compound; symmetry; functional; result
Sr5Ca3Ni4 intermetallic; P1, no. 1; DFT-PBEsol; "conventional cell volume 379.7 Å³; number of formula units Z 1"
La4PTe3; Pm-3m, no. 221; optB88-vdW; conventional cell volume (8 atoms) 263.4 Å³
TiWO5 (titanium tungsten oxide); I4mm, no. 107; PBEsol+U; "conventional cell volume 244.7 Å³; number of atoms in the cell 14"
Lu2S2Te; Immm, no. 71; PET-OMAD-S (machine-learned potential); "conventional cell volume 276.2 Å³; number of formula units Z 2"
InS (indium sulfide); Fm-3m, no. 225; PET-MAD-S 1.6 (machine-learned potential); "conventional cell volume 179.1 Å³; number of atoms in the cell 8"
Ag2Ga intermetallic; Cmcm, no. 63; DFT (r2SCAN); "conventional cell volume 202.8 Å³; number of atoms in the cell 12"
In4P2AsSb; I-4, no. 82; SOGGA; "conventional cell volume 445.8 Å³; number of formula units Z 2"
TlSiO3; P-31m; PBEsol+D3(BJ); conventional cell volume (10 atoms) 143.7 Å³
Pb4Hf3TiO12 (lead hafnium titanium oxide); Pm, no. 6; hybrid DFT (HSE06); "conventional cell volume 279.4 Å³; number of formula units Z 1"
Zn2TlSb2 (zinc thallium antimonide); I4cm, no. 108; r2SCAN+rVV10; conventional cell volume (20 atoms) 515.8 Å³
Sb4N3F3; C2/m, no. 12; SevenNet-0 (machine-learned potential); "conventional cell volume 328.8 Å³; number of atoms in the cell 20"
ZrGeO4; Cmmm; rigid-ion Morse (force field); "conventional cell volume 132.7 Å³; number of atoms in the cell 12; volume per atom 11.06 Å³"
YTi2Al9; P-3m1; DFT (r2SCAN); "conventional cell volume 199.2 Å³; number of formula units Z 1"
Sc3InN4; I4/mmm; PET-MAD-S 1.6 (machine-learned potential); "conventional cell volume 186.6 Å³; number of atoms in the cell 16"
face-centered cubic Au; -; DFT (LDA); "conventional cell volume 66.10 Å³; number of atoms in the cell 4"
VNbCN; P3m1, no. 156; DFT (r2SCAN); "conventional cell volume (4 atoms) 39.44 Å³; volume per atom 9.861 Å³"
GdHgAsO; P4/nmm; DFT-PBEsol; conventional cell volume (Z = 2) 150.7 Å³
Mg2Zn2S3Se; P3m1, no. 156; DFT-PBE; "conventional cell volume 179.7 Å³; number of atoms in the cell 8"
AlB3NAs3; Pm, no. 6; DFT (r2SCAN); "conventional cell volume 111.9 Å³; number of formula units Z 1; volume per atom 13.99 Å³"
BaMnAgAs2; I-4m2; DFT (r2SCAN); conventional cell volume (Z = 2) 238.2 Å³
RbZnAs (rubidium zinc arsenide); P63/mmc, no. 194; vdW-DF-cx; conventional cell volume (6 atoms) 165.9 Å³
BaIr2As2 (barium iridium arsenide); I4/mmm, no. 139; DFT-PBEsol; "conventional cell volume 208.2 Å³; number of formula units Z 2"
Rb2Na3Br5 (rubidium sodium bromide); C2/m, no. 12; PET-OMat-S (machine-learned potential); "conventional cell volume 683.1 Å³; number of formula units Z 2"
Na2MgSbH; P4/mmm, no. 123; rev-vdW-DF2; "conventional cell volume 96.62 Å³; number of formula units Z 1"